DFT results

RhSrLiF6 (P312) by r2SCAN shifted to the HSE06 gap -> static index of refraction (electronic only) 1.53, ε∞ 2.35, refractive index at 589 nm 1.55, optical birefringence (λ → ∞) 0.006, birefringence (λ = 589 nm) 0.006, νd 60
La3AsO3 (C2/m) by r2SCAN shifted to the HSE06 gap -> static index of refraction (electronic only) 2.61, ε∞ 6.81, refractive index at 589 nm 3.03, optical birefringence (λ → ∞) 0.272, birefringence (λ = 589 nm) 0.701, photon energy hν at the 1 per micron onset of direct absorption 1.82 eV
MgZrNi2Bi2 (I-42d) by r2SCAN shifted to the HSE06 gap -> static index of refraction (electronic only) 4.94, ε∞ 24.4, refractive index at 589 nm 4.53, optical birefringence (λ → ∞) 0.015, birefringence (λ = 589 nm) 0.467, photon energy hν at the 1 per micron onset of direct absorption 0.61 eV
RaSrCrAmO6 (C2/c) by r2SCAN+U shifted to the HSE06 gap -> static index of refraction (electronic only) 2.25, ε∞ 5.08, refractive index at 589 nm 2.39, optical birefringence (λ → ∞) 0.005, birefringence (λ = 589 nm) 0.008, photon energy hν at the 1 per micron onset of direct absorption 2.57 eV
Bi2Sr3Na3Sb (P-62m) by r2SCAN shifted to the HSE06 gap+SOC -> static index of refraction (electronic only) 3.10, ε∞ 9.64, refractive index at 589 nm 4.01, optical birefringence (λ → ∞) 0.054, birefringence (λ = 589 nm) 0.669, photon energy hν at the 1 per micron onset of direct absorption 0.95 eV
WFeMg2O6 (P21/c) by r2SCAN+U shifted to the HSE06 gap -> static index of refraction (electronic only) 2.20, ε∞ 4.85, refractive index at 589 nm 2.35, optical birefringence (λ → ∞) 0.057, birefringence (λ = 589 nm) 0.083, photon energy hν at the 1 per micron onset of direct absorption 2.45 eV
CdCaNa2F6 (P21/c) by r2SCAN shifted to the HSE06 gap -> static index of refraction (electronic only) 1.43, ε∞ 2.03, refractive index at 589 nm 1.43, optical birefringence (λ → ∞) 0.005, birefringence (λ = 589 nm) 0.005, νd 84
silver hydrosulfide (AgSH) (Aem2) by r2SCAN+rVV10 shifted to the HSE06 gap -> static index of refraction (electronic only) 2.27, ε∞ 5.14, refractive index at 589 nm 2.41, optical birefringence (λ → ∞) 0.094, birefringence (λ = 589 nm) 0.176, photon energy hν at the 1 per micron onset of direct absorption 2.79 eV